formula, space group, system, method, result
rhombohedral Ti4C3N, "R-3m, no. 166", "(01-12) facet, terminated by half a layer of C, with 2 Ti beneath", r²SCAN, half the trace of the surface stress tensor (tensile positive) -0.3 N/m
tetragonal La2OsO5, "I4/m, no. 87", -, GGA-PBEsol, crystal density 7.71 g/cm^3